First-principles data

crystal, symmetry, system, theory, remark, result
CrNi5Pt6, Immm, -, r²SCAN, -, Cr-projected spin moment magnitude from a calculation with spin-orbit coupling 2.91 Bohr magnetons; Ni-projected spin moment magnitude from a calculation with spin-orbit coupling 0.89 Bohr magnetons; Pt-projected spin moment magnitude from a calculation with spin-orbit coupling 0.28 Bohr magnetons; net spin moment with SOC 2.74 μB per formula unit
OsMg2CaH8, "P-3m1, No. 164", -, HSE, -, computed band gap 4.07 eV
AlY, "Cmcm, No. 63", -, r²SCAN, -, C44 38.7 GPa; C55 70.3 GPa; C66 35.8 GPa
C2H4N5NaO6, "C2/c, No. 15", -, r²SCAN+rVV10, -, computed minimum direct band gap 3.28 eV
BaNdGaO4, P212121, "Nd vacancy, in the growth that favours it most", r²SCAN with HSE06 band edges, -, formation energy at the VBM for charge state +3 2.88 eV; formation energy at the VBM for charge state +2 3.45 eV; formation energy at the VBM for charge state +1 4.43 eV; formation energy at the VBM for charge state 0 5.46 eV; formation energy at the VBM for charge state -2 7.85 eV; formation energy at the VBM for charge state -3 9.65 eV
Co2HfGa, P4/mmm, -, r²SCAN, -, plasma frequency 3.72 eV; rms Fermi velocity ⟨v_F²⟩^(1/2) 5.06 ×10⁵ m/s; product of resistivity and mean free path 19.3 ×10⁻¹⁶ Ω m²; minimum plasma frequency 3.61 eV; plasma frequency along the direction where it is highest 3.95 eV; resistivity–mean free path product along the best axis 15.6 ×10⁻¹⁶ Ω m²
ordered Sr0.25Ca0.75O, "Pm-3m, No. 221", calcium-site vacancy, r²SCAN with HSE06 band edges, -, (-1/-2) defect level above the top of the valence band 1.16 eV; (-1/-2) defect level below the bottom of the conduction band 3.86 eV
Be2SiO4, "R-3, No. 148", temperature: 300, Boltzmann equation in r²SCAN, -, "direction-averaged lattice contribution to the thermal conductivity at 300 K from Boltzmann transport theory at the r2SCAN level 63.09 W/m-K; smallest principal value of the lattice thermal conductivity tensor at 300 K from the Boltzmann transport equation with r²SCAN 52.11 W/m-K; ratio of κL in the most conductive direction to that in the least conductive at 300 K (Boltzmann transport, r²SCAN) 1.63; mean relative phonon linewidth at 300 K (BTE, r2SCAN) 0.31 %; relative coherence contribution to the lattice thermal conductivity at 300 K (BTE, r2SCAN) 1.43 %"
TiFe2O4, "C2/c, No. 15", -, r²SCAN+U, -, avg. on-site spring constant k of Fe 153 N/m; avg. on-site spring constant k of Ti 303 N/m; avg. on-site spring constant k of O 187 N/m
Cu2Rh3Sb, "P-3m1, No. 164", -, r²SCAN, -, Bader volume averaged over Rh sites 15.7 Å3; Bader volume averaged over Cu sites 10.9 Å3; Bader volume averaged over Sb sites 15.1 Å3
C8H7BF4O2Si, "P-1, No. 2", -, r²SCAN+rVV10, -, principal EFG component Vzz at the Si site 6.80 ×10²¹ V/m²; ηQ(Si) 0.40; principal EFG component Vzz at the B site 2.88 ×10²¹ V/m²; ηQ(B) 0.42; absolute value of the nuclear quadrupole coupling constant of boron 2.82 MHz; highest B NQR frequency 1.45 MHz
SnLaS, "P4/nmm, No. 129", -, r²SCAN+rVV10, "metallic, and in good metals electrons carry most of the heat", bulk/shear modulus ratio 1.76; longitudinal elastic wave velocity (vl) 4.53 km s⁻¹; shear wave velocity 2.58 km s⁻¹; mean sound velocity vm 2.87 km s⁻¹; Debye temperature 286 K; lower limit of lattice thermal conductivity 0.61 W/m-K
ordered Ba1.5Sr1.5BiN, "P63/mmc, No. 194", -, r²SCAN+rVV10, -, Bader volume averaged over Ba sites 28.4 Å3; Bader volume averaged over Sr sites 21.2 Å3; Bader volume averaged over Bi sites 59.5 Å3; Bader volume averaged over N sites 19.8 Å3
C10H8BrS8, C2/c, -, r²SCAN+rVV10, -, dNN(C–H) 1.09 Å; dNN(C–C) 1.37 Å; dNN(C–S) 1.72 Å; dNN(H–Br) 2.66 Å
BaNbB4, P6/mmm, -, PET-OMat-S (machine-learned potential), without LO-TO splitting, top zone-centre optical mode 711 cm⁻¹
Nb2ZrGe2, "P4/mbm, No. 127", -, r²SCAN, -, σ_abs/V for a small spherical nanoparticle in water at λ = 400–700 nm 13 μm²/μm³; σ_abs/V for a small spherical nanoparticle in water at λ = 700–1350 nm 4.5 μm²/μm³
BaCF, C2/m, -, M06-SX, -, computed min. direct gap 4.910 eV
Ca2P, "I4/mmm, No. 139", -, r²SCAN+rVV10, -, number of electrons outside the atoms per formula unit 0.39
Mo14NbHf, "Cmmm, No. 65", -, r²SCAN, -, dNN(Mo–Mo) 2.68 Å; dNN(Hf–Mo) 2.75 Å; dNN(Nb–Mo) 2.75 Å
BiInPd2Zr2, "I-42d, No. 122", electrons as charge carriers, r²SCAN + spin-orbit coupling, "The undoped crystal's own electrons and holes change the coefficient by 10 μV/K or more up to 10¹⁹ per cm³ at 600 K and up to 10²⁰ at 900 K, and the second set's often at heavier doping and lower temperature too. Those values hang on the gap, and on giving electrons and holes the same relaxation time. HSE06 gives these bands a gap of 0.56 eV", "S (900 K, doping 1e+18 cm⁻³) -130 uV/K; S (900 K, doping 1e+19 cm⁻³) -205 uV/K; S (900 K, doping 1e+20 cm⁻³) -287 uV/K; S (900 K, doping 1e+21 cm⁻³) -125 uV/K"
TiAuIn, F-43m, +2% biaxial strain in the (001) plane, r²SCAN, -, volume 21.1 Å³/atom
Lu2Ba3O7, "I4/mmm, No. 139", -, r²SCAN, -, magnetic moment per atom 0.17 μB/atom
Fd-3m La2Zr2O7(110) on Fm-3m Mg2Si(110), -, -, r²SCAN+rVV10 with HSE06 band edges, -, valence band offset ΔEv (positive if lower in Mg2Si) -3.60 eV; conduction band offset ΔEc (positive if lower in Mg2Si) 1.41 eV
PtRh2Mg3Y3, "P-62m, No. 189", -, r²SCAN, -, σ_abs/V for a small spherical nanoparticle in water at λ = 400–700 nm 18 μm²/μm³; σ_abs/V for a small spherical nanoparticle in water at λ = 700–1350 nm 4.7 μm²/μm³
Nd2MgTiO6, P21/c, -, r²SCAN, -, volume 11.9 Å³/atom
Ru2BaSiP, "I4mm, No. 107", -, PET-OMat-S (machine-learned potential), -, elastic modulus C44 39.45 GPa; Poisson's ratio from the Hill-averaged bulk and shear moduli 0.233; polycrystalline longitudinal sound velocity 4.660 km s⁻¹; polycrystalline transverse sound velocity 2.750 km s⁻¹; Debye temperature ΘD from the average sound velocity 330.7 K
NiFe3Zr2, "P63/mmc, No. 194", (10-10)-oriented surface, r²SCAN, -, work function Φ 3.66 eV
InGa2AlSe6, C2/c, "(110) surface, 8.4 Å film", LDA, -, surface energy per unit area 0.42 J m-2
Ag2GeF6, P21/c, -, HSE, -, computed band gap 4.22 eV
Mg4P6ON12, "I-43m, No. 217", -, r²SCAN, -, avg. on-site spring constant k of Mg 154 N/m; avg. on-site spring constant k of P 807 N/m; avg. on-site spring constant k of O 140 N/m; avg. on-site spring constant k of N 466 N/m
Ag(111) on Sc2Si2O7(110) (thortveitite structure), -, -, r²SCAN+rVV10 with HSE06 band edges, -, barrier height ΦBn 1.87 eV
Sr2SeF2, "I4/mmm, No. 139", -, r²SCAN, -, bulk/shear modulus ratio 2.16; longitudinal elastic wave velocity (vl) 4.36 km s⁻¹; shear wave velocity 2.33 km s⁻¹; mean sound velocity vm 2.60 km s⁻¹; Debye temperature 283 K; lower limit of lattice thermal conductivity 0.67 W/m-K